First-principles data

Compound  Space group  System  Functional  Result
AuGePSe  R3m, #160  -  PET-OMat-S (machine-learned potential)  lowest optical phonon at the zone centre (negative if imaginary) 30.00 cm⁻¹
InRaO₆I  P312, #149  -  r²SCAN  lowest optical phonon at the zone centre (negative if imaginary) 78.09 cm⁻¹; mean electronic relative permittivity 3.194; long-wavelength refractive index (mean over directions) 1.787
InLuSe₂  R3m, #160  (0001) plane strained biaxially by +1%  GGA-PBEsol  lowest optical phonon at the zone centre (negative if imaginary) 45.19 cm⁻¹
CdIn2S4  I4/m  -  HSE06  lowest optical phonon at the zone centre (negative if imaginary) 69.66 cm⁻¹
Al₂CoFe₄  R-3m, #166  -  MACE-MPA-0 (machine-learned potential)  lowest optical phonon at the zone centre (negative if imaginary) 149.2 cm⁻¹
Pt₄PdLa  Cmmm, #65  -  HSE06  lowest optical phonon at the zone centre (negative if imaginary) 30.95 cm⁻¹
HgKNaTe  F-43m, #216  -  PET-OMat-S (machine-learned potential)  lowest optical phonon at the zone centre (negative if imaginary) 41.87 cm⁻¹
MgHg7SSe7  P3m1  on the lattice of MgCd7SSe7  r²SCAN  lowest optical phonon at the zone centre (negative if imaginary) 12.53 cm⁻¹